1. Al14 Mg3 O24 (Cm): r²SCAN shear modulus 111 GPa, Young's modulus 281 GPa, Poisson ratio 0.27, density 3.61 g/cm³, hydrostatic bulk modulus 201 GPa, universal anisotropy index 0.90
2. Ag1 Cl1 O2 Sr2 (R3̄m): r2SCAN shifted to the HSE06 gap refractive index at long wavelengths 1.86, electronic permittivity 3.47, refractive index at 589 nm 1.92, birefringence at long wavelengths 0.021, birefringence at 589 nm 0.032, Abbe number 21
3. Ag1 Co4 Ga5 (P4/mmm): r²SCAN width of hyperbolic range 0.00 eV, mean interband ε2 from 800 to 2500 nm 24
4. TiSe on 4H-SiC(0001): r2SCAN with HSE06 band edges (remark: this method failed its lab check) electron barrier 0.44 eV, hole barrier 2.70 eV